compound & space group & functional & absorption cross section per unit volume of a small sphere in water from 400 to 700 nm [μm²/μm³] & absorption cross section per unit volume of a small sphere in water from 700 to 1350 nm [μm²/μm³] \\
\hline
InMg$_{4}$Sn$_{3}$ & Pmmm, orthorhombic & DFT (r2SCAN) & 8.5 & 3.7 \\
P$_{2}$PtSr$_{2}$ & C2/m, monoclinic & DFT (r2SCAN) & 15 & 7.5 \\
In$_{2}$LaRh$_{2}$ & P4/nmm, tetragonal & DFT (r2SCAN) & 21 & 6.0 \\
CuGa$_{5}$Zr & P4/mmm, tetragonal & DFT (r2SCAN) & 12 & 3.4 \\